When OsSr2Na3O6 (C2/m, #12) is calculated with r2SCAN, the critical temperature for antiferromagnetic order is 17 K, the TMF is 26 K, the ΘCW is -34 K, the energy span of the magnon dispersion is 5.3 meV, the maximum magnon velocity is 3.8 km s⁻¹ and the min. magnon speed is 1.3 km s⁻¹.

When NaCoF4 (P21/c) is calculated with r2SCAN+U, the critical temperature for antiferromagnetic order is 123 K, the TMF is 263 K and the ΘCW is -270 K.

When HfCrCuS4 (Imma, #74) is calculated with r2SCAN, the critical temperature for antiferromagnetic order is 69 K, the TMF is 102 K, the ΘCW is -2.1 K, the energy span of the magnon dispersion is 31 meV, the maximum magnon velocity is 6.8 km s⁻¹ and the min. magnon speed is 4.2 km s⁻¹.

When MnTl2CsBr5 (I4/mcm, #140) is calculated with r2SCAN+U+rVV10, the critical temperature for antiferromagnetic order is 3.2 K, the TMF is 4.5 K, the ΘCW is -4.5 K, the energy span of the magnon dispersion is 0.46 meV, the maximum magnon velocity is 0.33 km s⁻¹ and the min. magnon speed is 0.25 km s⁻¹.

When HfCrAgS4 (P2, #3) is calculated with r2SCAN, the critical temperature for antiferromagnetic order is 45 K, the TMF is 106 K, the ΘCW is 77 K, the energy span of the magnon dispersion is 29 meV, the maximum magnon velocity is 3.6 km s⁻¹ and the min. magnon speed is 0.39 km s⁻¹.

We ran r2SCAN+U on Mg2MnO4 (Cmmm) and found that its critical temperature for antiferromagnetic order is 29 K, its TMF is 91 K, its ΘCW is 74 K, its energy span of the magnon dispersion is 35 meV, its maximum magnon velocity is 1.5 km s⁻¹ and its min. magnon speed is 0.58 km s⁻¹.

When IrAcLiO5 (C2/c, #15) is calculated with r2SCAN, the critical temperature for antiferromagnetic order is 123 K, the TMF is 174 K, the ΘCW is -214 K, the energy span of the magnon dispersion is 38 meV and the maximum magnon velocity is 16 km s⁻¹.

When CrBrF6 (P2_1, #4) is calculated with r2SCAN+rVV10, the critical temperature for antiferromagnetic order is 19 K, the TMF is 47 K, the ΘCW is -52 K, the energy span of the magnon dispersion is 8.2 meV, the maximum magnon velocity is 2.9 km s⁻¹ and the min. magnon speed is 0.12 km s⁻¹.

We ran r2SCAN+U on β-nickel pyroarsenate and found that its critical temperature for antiferromagnetic order is 29 K, its TMF is 52 K, its ΘCW is -52 K, its energy span of the magnon dispersion is 14 meV, its maximum magnon velocity is 6.1 km s⁻¹ and its min. magnon speed is 2.9 km s⁻¹.

When Al3FeY (Pnma, #62) is calculated with r2SCAN, the critical temperature for antiferromagnetic order is 446 K, the TMF is 617 K, the ΘCW is 257 K, the energy span of the magnon dispersion is 314 meV and the maximum magnon velocity is 40 km s⁻¹.

We ran r2SCAN+U on LiCo(SO4)(OH) (P21/c) and found that its critical temperature for antiferromagnetic order is 36 K, its TMF is 84 K, its ΘCW is -52 K, its energy span of the magnon dispersion is 17 meV and its maximum magnon velocity is 5.7 km s⁻¹.

When C10H10Cl4MnN2 (C2/c, #15) is calculated with r2SCAN+rVV10, the critical temperature for antiferromagnetic order is 0.88 K, the TMF is 2.8 K, the ΘCW is -3.4 K, the energy span of the magnon dispersion is 0.26 meV, the maximum magnon velocity is 0.12 km s⁻¹ and the min. magnon speed is 0.08 km s⁻¹.

We ran r2SCAN on IrIn2MgO6 (R3, #146) and found that its critical temperature for antiferromagnetic order is 40 K, its TMF is 50 K, its energy span of the magnon dispersion is 44 meV, its maximum magnon velocity is 11 km s⁻¹ and its min. magnon speed is 2.3 km s⁻¹.

We ran r2SCAN+U on Mn2Bi3O7 (Cm, #8) and found that its critical temperature for antiferromagnetic order is 119 K, its TMF is 253 K, its ΘCW is 167 K, its energy span of the magnon dispersion is 62 meV and its maximum magnon velocity is 4.1 km s⁻¹.